Computed values

Within r²SCAN, L21 NbRu2Al (+1.5% biaxial strain in the (001) plane) is found to have a frequency of the lowest Γ-point optical mode (negative values denote imaginary frequencies) of 193.3 cm⁻¹.